r²SCAN run on monoclinic Cs3Nd2HoO6 [C2/m] finished: electron m* (∥ b) = 0.43 m0, conduction-band effective mass at 2° from the a axis = 0.44 m0, electron effective mass at 2° from the normal to the ab plane = 0.72 m0
optB88-vdW run on monoclinic As4Se3SCl4 [Cm] finished: harmonic average of the effective mass of holes over crystal directions = 1.552 m0
r²SCAN run on monoclinic Y3Ir2Ge4 [C2/m] finished: σ_abs/V for a small spherical nanoparticle in water at λ = 400–700 nm = 14 μm²/μm³, σ_abs/V for a small spherical nanoparticle in water at λ = 700–1350 nm = 5.6 μm²/μm³
r²SCAN run on cubic NdRu4Sb12 [Im-3] finished: shortest Ru–Sb bond length = 2.63 Å, shortest Nd–Sb bond length = 3.50 Å
r²SCAN run on monoclinic ordered FeAs0.5P1.5 [Pm] finished: VB1–VB2 splitting = 0.14 eV
RPA@PBEsol run on Cr2As [Fm-3m] (remark: not the ground state; doubtful: it includes the strain energy of another functional's geometry) finished: E_f = 0.26 eV/atom
r2SCAN+U run on CuMg2O3 [Immm] finished: ⟨q_Bader⟩(Cu) = 1.17 e, ⟨q_Bader⟩(Mg) = 1.75 e, ⟨q_Bader⟩(O) = -1.55 e
HSE06 run on tetragonal Sc4Ru3Fe [I4/mmm] finished: average DOS within approximately ±0.2 eV of the Fermi level = 0.453 states/eV per atom, degree of spin polarisation around EF = -6.68 %, largest atomic spin magnetic moment = 3.087 μ_B
r²SCAN run on tetragonal La2Co4AlGe3 [P-4m2] finished: total magnetic moment per atom = 0.00 μB per atom
r2SCAN+rVV10 run on monoclinic C14H11Cl2N [P2_1] finished: electron m* (∥ b) = 1.8 m0, effective mass of conduction electrons along a direction inclined 3° to the reciprocal lattice vector a* = 9.6 m0
r2SCAN+rVV10 with HSE06 band edges run on Pa-3 MgTe2(110) on R3m BaTiO3(11-20) finished: Ev(MgTe2) - Ev(BaTiO3) = 2.80 eV, Ec(MgTe2) - Ec(BaTiO3) = 0.877 eV
r2SCANh run on BaSn2S3 [I4/mmm] finished: calculated direct gap Eg,dir = 0.953 eV, median of the energy distribution of optical transitions = 3.338 eV
r²SCAN run on monoclinic BiGaHfO5 [C2/c] finished: volume per atom = 13.6 Å^3/atom
r²SCAN run on RbSr2IO6 [R-3] finished: volume per atom = 16.5 Å^3/atom
r²SCAN run on LaCuAl4 [Cmcm] finished: ⟨q_Bader⟩(La) = 1.16 e, ⟨q_Bader⟩(Cu) = -2.67 e, ⟨q_Bader⟩(Al) = 0.38 e
r²SCAN run on tetragonal Ga4PAsSb2 [P-4m2] finished: wavenumber of the lowest-lying optical phonon at the Brillouin zone centre (negative if imaginary) = 54.90 1/cm
r²SCAN run on RbZnPO4 [P21] finished: E_above_hull = 0.0 meV atom⁻¹, cohesive energy (E_coh) = 4.74 eV/atom, density = 3.81 g/cc
HSEsol+SOC run on tetragonal germanium ditelluride (GeTe2) [I-42d], (110) surface plane, 12.3 Å thin film (remark: doubtful) finished: E_vac − EF = 4.93 eV
DD-RSH-CAM run on monoclinic Li5TaO5 [C2/m], tungsten atom occupying a tantalum lattice site finished: (+1/0) thermodynamic transition level above the valence band edge = 4.39 eV, donor ionization energy (+1/0) = 2.92 eV, acceptor ionization energy (0/-1) = 5.40 eV, (0/-1) thermodynamic transition level below the conduction band edge = 1.91 eV
r²SCAN run on tetragonal Y2Pt3CuSi4 [P-4m2] finished: bandgap calculated with spin–orbit coupling (SOC) = 0.00 eV
LDA run on cubic Ba2SbAsO6 [Fm-3m] finished: volume per atom = 13.5 Å^3/atom
r²SCAN run on orthorhombic Ca3PdGa2 [Pnma] finished: shortest Pd–Ga bond length = 2.56 Å, shortest Ca–Pd bond length = 2.96 Å
r²SCAN run on monoclinic ordered MgSe0.2S0.8 [C2/m] finished: G-modulus = 55 GPa, elastic modulus = 133 GPa
r2SCAN+rVV10 shifted to the HSE06 gap run on monoclinic Sr4P2O [P2_1/m] finished: RI at 589 nm (along b) = 3.04, refractive index nc at 589 nm = 3.00, refractive index n at 589 nm for polarisation normal to (100) = 3.29
r2SCAN+rVV10 run on triclinic C13H10Cl2N2PdS [P-1] finished: E_above_hull = 346 meV atom⁻¹, cohesive energy (E_coh) = 4.94 eV/atom, density = 2.06 g/cc
r2SCAN+rVV10 run on orthorhombic Ag(HF2)2 [Fddd] finished: E_above_hull = 51 meV atom⁻¹, cohesive energy (E_coh) = 3.11 eV/atom, density = 4.10 g/cc
r2SCAN+rVV10 run on orthorhombic Ba2AlSb2 [Ibam] finished: main component Vzz of the EFG tensor at Ba = -2.32 ×10²¹ V/m², EFG asymmetry parameter η at the Ba site = 0.94, magnitude of CQ(Ba) = 13.3 MHz, maximum barium nuclear quadrupole resonance (NQR) frequency = 7.54 MHz, main component Vzz of the EFG tensor at Al = 0.07 ×10²¹ V/m², EFG asymmetry parameter η at the Al site = 0.99
the study of doping limits (r2SCAN+rVV10, against HSE06's band edges) run on NiAs-type magnesium telluride [P6_3/mmc] finished: p-type pinning energy relative to the VBM = -0.31 eV, n-type pinning energy below the CBM = -0.52 eV
r²SCAN run on hexagonal CaIn2P2(20-21) surface [P6_3/mmc] (remark: may be polar) finished: surface energy per unit area = 0.84 J m⁻²
r2SCANh run on tetragonal BeHgGe2As4 [I-4] finished: total magnetic moment per atom = 0.00 μB per atom
r2SCAN+U run on rhombohedral Fr2KVF6 [R-3m] finished: main component Vzz of the EFG tensor at V = 8.46 ×10²¹ V/m², EFG asymmetry parameter η at the V site = 0.00, magnitude of CQ(V) = 10.6 MHz, maximum vanadium nuclear quadrupole resonance (NQR) frequency = 2.28 MHz, main component Vzz of the EFG tensor at F = 5.56 ×10²¹ V/m², EFG asymmetry parameter η at the F site = 0.35
r²SCAN run on Mn2Fe5AlB2 [P4/mbm] finished: main component Vzz of the EFG tensor at Mn = 1.44 ×10²¹ V/m², EFG asymmetry parameter η at the Mn site = 0.50, magnitude of CQ(Mn) = 11.5 MHz, maximum manganese nuclear quadrupole resonance (NQR) frequency = 3.31 MHz, main component Vzz of the EFG tensor at Al = -0.25 ×10²¹ V/m², EFG asymmetry parameter η at the Al site = 0.00